Computed values

## PdGeTeS2 [C2/m]
r²SCAN+rVV10 results
principal EFG component V_zz at the Ge site: -3.92 ×10²¹ V/m²
germanium electric field gradient (EFG) asymmetry parameter: 0.04
Ge quadrupolar coupling constant C_Q (absolute value): 18.6 MHz
maximum germanium nuclear quadrupole resonance (NQR) frequency: 3.10 MHz
principal EFG component V_zz at the Te site: 30.8 ×10²¹ V/m²
tellurium electric field gradient (EFG) asymmetry parameter: 0.54

## Li₃MnCl₆ [P2₁/c, no. 14]
r²SCAN+U results
principal EFG component V_zz at the Mn site: -1.59 ×10²¹ V/m²
manganese electric field gradient (EFG) asymmetry parameter: 0.05
Mn quadrupolar coupling constant C_Q (absolute value): 12.7 MHz
maximum manganese nuclear quadrupole resonance (NQR) frequency: 3.81 MHz

## Sr₂AlPaO₆ [P2₁/c, no. 14]
r²SCAN results
principal EFG component V_zz at the Sr site: -3.79 ×10²¹ V/m²
strontium electric field gradient (EFG) asymmetry parameter: 0.46
Sr quadrupolar coupling constant C_Q (absolute value): 27.9 MHz
maximum strontium nuclear quadrupole resonance (NQR) frequency: 4.57 MHz
principal EFG component V_zz at the Al site: -0.10 ×10²¹ V/m²
aluminum electric field gradient (EFG) asymmetry parameter: 0.75

## Cu₂GaAlSe₄ [I4̄, no. 82]
r²SCAN results
principal EFG component V_zz at the Ga site: -0.42 ×10²¹ V/m²
gallium electric field gradient (EFG) asymmetry parameter: 0.00
Ga quadrupolar coupling constant C_Q (absolute value): 1.73 MHz
maximum gallium nuclear quadrupole resonance (NQR) frequency: 0.866 MHz
principal EFG component V_zz at the Al site: -0.088 ×10²¹ V/m²
aluminum electric field gradient (EFG) asymmetry parameter: 0.00

## Rb₂CeSc₂Se₆ [C2/m, no. 12]
r²SCAN+rVV10 results
principal EFG component V_zz at the Sc site: 0.167 ×10²¹ V/m²
scandium electric field gradient (EFG) asymmetry parameter: 0.11
Sc quadrupolar coupling constant C_Q (absolute value): 0.890 MHz
maximum scandium nuclear quadrupole resonance (NQR) frequency: 0.190 MHz

## Ba3SrCa4 [I4/mmm]
r²SCAN results
principal EFG component V_zz at the Sr site: -1.56 ×10²¹ V/m²
strontium electric field gradient (EFG) asymmetry parameter: 0.00
Sr quadrupolar coupling constant C_Q (absolute value): 11.5 MHz
maximum strontium nuclear quadrupole resonance (NQR) frequency: 1.92 MHz
calcium electric field gradient (EFG) asymmetry parameter: 0.65

## CaPd₆Bi₄ [P6̄m2, no. 187]
r²SCAN results
principal EFG component V_zz at the Ca site: -1.21 ×10²¹ V/m²
calcium electric field gradient (EFG) asymmetry parameter: 0.00
Ca quadrupolar coupling constant C_Q (absolute value): 1.20 MHz
maximum calcium nuclear quadrupole resonance (NQR) frequency: 0.257 MHz

## C₁₂H₂₂F₃OP [Cc, no. 9]
r²SCAN+rVV10 results
principal EFG component V_zz at the P site: -1.00 ×10²¹ V/m²
phosphorus electric field gradient (EFG) asymmetry parameter: 0.13
principal EFG component V_zz at the O site: -14.0 ×10²¹ V/m²
oxygen electric field gradient (EFG) asymmetry parameter: 0.53
O quadrupolar coupling constant C_Q (absolute value): 8.68 MHz
maximum oxygen nuclear quadrupole resonance (NQR) frequency: 2.48 MHz

## Mg₈CuGa₂ [C2/m, no. 12]
r²SCAN results
principal EFG component V_zz at the Cu site: -0.93 ×10²¹ V/m²
copper electric field gradient (EFG) asymmetry parameter: 0.22
Cu quadrupolar coupling constant C_Q (absolute value): 4.96 MHz
maximum copper nuclear quadrupole resonance (NQR) frequency: 2.50 MHz
principal EFG component V_zz at the Ga site: 2.46 ×10²¹ V/m²
gallium electric field gradient (EFG) asymmetry parameter: 0.89

## Li₂Cd₃Br₈ [C2/m, no. 12]
r²SCAN+rVV10 results
principal EFG component V_zz at the Li site: 0.059 ×10²¹ V/m²
lithium electric field gradient (EFG) asymmetry parameter: 0.12
Li quadrupolar coupling constant C_Q (absolute value): 0.057 MHz
maximum lithium nuclear quadrupole resonance (NQR) frequency: 0.029 MHz

## La₅Si₃O [P6₃/mcm, no. 193]
r²SCAN results
principal EFG component V_zz at the Si site: 2.87 ×10²¹ V/m²
silicon electric field gradient (EFG) asymmetry parameter: 0.23
principal EFG component V_zz at the O site: 0.74 ×10²¹ V/m²
oxygen electric field gradient (EFG) asymmetry parameter: 0.00
O quadrupolar coupling constant C_Q (absolute value): 0.461 MHz
maximum oxygen nuclear quadrupole resonance (NQR) frequency: 0.138 MHz

## NaSrVF₆ [P312, no. 149]
r²SCAN+U results
principal EFG component V_zz at the Na site: 0.63 ×10²¹ V/m²
sodium electric field gradient (EFG) asymmetry parameter: 0.00
Na quadrupolar coupling constant C_Q (absolute value): 1.59 MHz
maximum sodium nuclear quadrupole resonance (NQR) frequency: 0.797 MHz
principal EFG component V_zz at the Sr site: -1.17 ×10²¹ V/m²
strontium electric field gradient (EFG) asymmetry parameter: 0.00